DFT results

PdPt7Si4 [I-42m, #121] / r²SCAN / cell volume per atom: 15 Å³/atom
AgMg6Sc [P4/mmm, #123] / r²SCAN / heat of formation: 0.0 eV per atom
BeMg3O4 [Cm, #8] / HSE06 / heat of formation: -2.8 eV per atom
AuI4In [I-4, #82] / r2SCAN+rVV10 / theoretical minimum direct band gap: 1.962 eV
Mo2Nb2V [R-3m, #166] / r²SCAN / interband ε2 at 3 eV: 18 / interband ε2 at 5 eV: 18
Mn7O12Sr [Im-3, #204] / r2SCAN+U / crystal density: 5.39 g/cm3 / E_hull (compound itself excluded from the hull): -12 meV atom⁻¹ / total density of states (TDOS) at EF: 0.12 per eV per atom
RaCmCl5 [C2/c, #15] / r2SCAN+rVV10 / E_coh per atom: 4.56 eV per atom / crystal density: 5.74 g/cm3 / total magnetic moment: 7 μB per formula unit / ΔHf (incl. SOC): -2.780 eV per atom
film of Fm-3m TaN(100) on Pna2_1 BeSiN2(010) / r2SCAN+rVV10 / shortest distance across the interface: 1.72 angstrom / interface dipole (ID): -1.24 eV
β-CSi / PET-OMAD, Reuss's bound at 300 K, on a structure that the potential relaxed and DFT didn't / B0: 207 GPa [measured: bulk modulus = 224 GPa (β (cubic))]
La2Mo2O7 [I4_1/a, #88] / r2SCAN+U / root-mean-square displacement of La along one axis at 0 K: 0.035 angstrom / root-mean-square displacement of Mo along one axis at 0 K: 0.031 angstrom / root-mean-square displacement of O along one axis at 0 K: 0.056 angstrom
AuCaGaIn [Cmc2_1, #36] / r²SCAN / elastic stiffness C44: 43.4 GPa / elastic stiffness C55: 56.0 GPa / elastic stiffness C66: 30.8 GPa
Pm-3m LaAlO3(110)/Pm-3m Sr3BiN(110) junction / r2SCAN+rVV10 with HSE06 band edges / valence band offset Ev(LaAlO3) − Ev(Sr3BiN): -4.13 eV / conduction band offset Ec(LaAlO3) − Ec(Sr3BiN): 0.02 eV
FeO6TeTl [P-31c, #163] / r2SCAN+U / theoretical energy gap: 0.9 eV
Ti2MnFe [Fm-3m] / r2SCAN with spin–orbit coupling / orbital moment μL of Ti for spins parallel to the a axis: -0.014 μ_B / orbital moment μL of Mn for spins parallel to the a axis: 0.007 μ_B / orbital moment μL of Fe for spins parallel to the a axis: 0.033 μ_B
BeCl4InK [P2_1/m, #11] / r2SCAN+rVV10 / theoretical direct-gap volume deformation potential aV: 2.10 eV / bulk modulus: 17.3 GPa
SSr3Te2 [P-3m1, #164] / r2SCAN+rVV10 / mn* parallel to the (001) plane: 0.38 m₀ / me* along c: 0.39 m₀
monoclinic Ba2BiO6Ta, H interstitial, at the allowed chemical potentials that minimize its formation energy / r2SCAN with HSE06 band edges (remark: The perfect crystal gains by a distortion that a defect or a carrier set off in another calculation, so it is probably unstable at 0 K, and these numbers are for the undistorted form) / formation energy in the -1 charge state with the Fermi level at the valence band maximum: 4.14 eV
As4HfNi2Pd2Zr2 [Pm, #6] / r²SCAN / DOS at EF: 0.11 per eV per atom
Am3O3S [R-3, #148] / r²SCAN / principal component of the electric field gradient at the oxygen site: 0.68 ×10²¹ V/m² / oxygen electric field gradient (EFG) asymmetry parameter: 0.76 / unsigned quadrupole coupling constant (QCC) of O: 0.422 MHz / highest nuclear quadrupole resonance frequency of oxygen: 0.116 MHz / principal component of the electric field gradient at the sulfur site: 2.61 ×10²¹ V/m² / sulfur electric field gradient (EFG) asymmetry parameter: 0.00
AlNiSe7Y3 [P6_3, #173] / r2SCAN+DMFT at 600 K / magnetic-ion share of the DOS at whichever edge of that gap has the smaller share: 20 %
Ba2Cu2S5Zr [C2/m, #12], positive charge carriers (holes) / r2SCAN with spin–orbit coupling (remark: The undoped crystal's own electrons and holes change the coefficient by 10 μV/K or more up to 10¹⁹ per cm³ at 600 K and up to 10²⁰ at 900 K, and the second set's often at heavier doping and lower temperature too. Those values, of which some even have their sign reversed, hang on the gap, and on giving electrons and holes the same relaxation time. r2SCAN usually makes a gap too narrow. HSE06 gives these bands a gap of 0.95 eV) / Seebeck coefficient S at T = 600 K and doping concentration 1e+18 cm⁻³: -14 uV/K / Seebeck coefficient S at T = 600 K and doping concentration 1e+19 cm⁻³: 299 uV/K / Seebeck coefficient S at T = 600 K and doping concentration 1e+20 cm⁻³: 232 uV/K / Seebeck coefficient S at T = 600 K and doping concentration 1e+21 cm⁻³: 110 uV/K
Ge4La3Pd4 [Immm, #71] / r²SCAN / elastic stiffness C11: 117 GPa / elastic stiffness C12: 68.6 GPa / elastic stiffness C13: 82.4 GPa / elastic stiffness C22: 161 GPa / elastic stiffness C23: 91.8 GPa / elastic stiffness C33: 166 GPa
Cr3LaSn [P4/nmm, #129] / r²SCAN / largest local moment: 3.13 μ_B / magnetisation μ0M: 0.34 T / modulus of the electron spin polarization P(EF): 26 %
BaLi2SnTe4 [I-42m, #121] / HSE06 / cell volume per atom: 34 Å³/atom
LaSb5O12 [R-3m], (01-12) surface, ending in 2 O over LaSb, from the bulk band edges / HSE06 / surface electron affinity (EA): 2.8 eV
Y4Mg3Fe [P4/mmm] / r²SCAN / yttrium 4d density of states at the Fermi energy per eV per yttrium atom: 1.20 / iron 3d density of states at the Fermi energy per eV per iron atom: 1.60
BiPd8Pt2 (100) surface [C2/m, #12], d_slab = 13.8 Å / GGA-PBEsol / E_vac − EF: 5.2 eV
ordered In0.5Ga0.5Bi [C2/m, #12] / r2SCAN+rVV10 / elastic stiffness C46: 1.6 GPa
O4Sr2Ta [I4/mmm, #139], -1.5% [100] uniaxial strain / MS-B86bl / cell volume per atom: 15 Å³/atom
Al4CaHfNi2 [Amm2, #38] / r²SCAN / cell volume per atom: 16 Å³/atom
interface of Ga0.875Al0.125P with AlP, pseudomorphic on AlP(001) / HSE06 with spin–orbit coupling / conduction band offset Ec(AlP) − Ec(Al0.125Ga0.875P): -0.485 eV / valence band offset Ev(Al0.125Ga0.875P) − Ev(AlP): 0.554 eV / theoretical energy gap of Ga0.875Al0.125P: 2.181 eV / theoretical energy gap of AlP: 2.250 eV
CaSnO3 [R-3], -3% uniaxial strain along [11-20] / CAM-B3LYP / lowest optical phonon frequency at Γ (imaginary shown as negative): 160.7 cm^-1